Computed values

formula  symmetry  theory  result
Al3As2Sb  I-4m2, No. 119  PET-MAD-S 1.6 (machine-learned potential)  cell volume (12 atoms) 300.4 Å³
FeC6N2H6S2Cl2  C2/c  r²SCAN+rVV10  cell volume V 934.8 Å³; number of atoms in the cell 76
Y-Ni-Cu compound Y2NiCu  Amm2, No. 38  SCAN+rVV10  conventional cell volume 163.0 Å³; number of formula units Z 2
WCrAl8  C2/m  PET-OMat-S (machine-learned potential)  unit cell volume (Z = 2) 301.0 Å³
copper indium aluminum oxide (Cu2InAlO4)  P-3m1, No. 164  PBE  volume of the unit cell 97.17 Å³; number of formula units Z 1; volume per atom 12.15 Å³
Al2BGaN4  I-4, No. 82  AM05  conventional cell volume (16 atoms) 149.7 Å³
GeO8Si2Sn  Cmmm, No. 65  PBEsol  volume of the unit cell 222.8 Å³; number of atoms in the cell 24
indium phosphide (InP)  R-3m, No. 166  GFN1-xTB (tight binding)  unit cell volume (hexagonal axes, 12 atoms) 332.0 Å³; volume per atom 27.67 Å³